Calculated properties

With r2SCAN, we obtain for Au6ZnIn [P4/mmm] a formation enthalpy of -0.1 eV per atom.
Calculations on the hexagonal cadmium(0001)/spinel magnesium scandium sulfide (100) interface with r2SCAN+rVV10 yield a minimum interfacial distance of 2.69 Å.
With r2SCAN, we obtain for ZnCu$_{4}$Ni$_{3}$ [C2/m] a PDOS(E$_{F}$) of nickel 3d orbitals per eV per atom of Ni of 0.92, a PDOS(E$_{F}$) of copper 3d orbitals per eV per atom of Cu of 0.13 and a PDOS(E$_{F}$) of zinc 3d orbitals per eV per atom of Zn of 0.009.
Calculations on the (1 $\bar{1}$ 1) facet of rhodonite (MnSiO$_{3}$) (terminated by O (out of MnO$_{2}$) over Mn (out of MnSiO$_{2}$), O (out of MnO), Mn (out of MnO), SiO$_{2}$ (out of MnSiO$_{2}$), O, MnO (out of MnO$_{2}$) and MnSiO, from the bulk band edges) with HSE06 yield a surface IP of 6.4 eV.
With r2SCAN+rVV10 shifted to the HSE06 gap, we obtain for Rb3CdBr5 [I4/mcm] a long-wavelength index of refraction of 1.73, an ε$_{∞}$ of 2.99, an optical constant n at 589 nm of 1.76, a long-wavelength Δn of 0.013, a Δn(589 nm) of 0.015 and a reciprocal dispersive power of 31.
Calculations on Na$_{2}$UO$_{6}$Te [R3] with r2SCAN shifted to the HSE06 gap yield a computed excess of the optical onset over the energy gap of 0.65 eV, a lowest photon energy with direct absorption coefficient α$_{dir}$ ≥ 10 μm⁻¹ of 3.18 eV, a 589 nm absorption coefficient due to k-conserving transitions of 0.00 per μm and a theoretical maximum power conversion efficiency of a 0.5 μm thick solar cell from direct absorption of 7.0 %.
Calculations on monolayer arsenene contacted by tin(101) with r2SCAN+rVV10 yield an unrelaxed separation energy per unit area of 0.391 J/m2, an interfacial separation d$_{int}$ of 3.012 Å, a WF of the contact of 4.178 eV and a ΔE$_{vac}$ on adding the sheet of 0.098 eV.
Calculations on KC$_{3}$O$_{4}$N$_{5}$ [P2$_{1}$/c] with r2SCAN yield an electron occupation of the 3p subshell per potassium atom of 6.0, a centre of gravity of the occupied K 3p states with respect to the top of the valence band of -11.59 eV, an electron occupation of the 2p subshell per carbon atom of 2.2, a centre of gravity of the occupied C 2p states with respect to the top of the valence band of -4.95 eV, an electron occupation of the 2p subshell per oxygen atom of 4.4 and a centre of gravity of the occupied O 2p states with respect to the top of the valence band of -3.75 eV.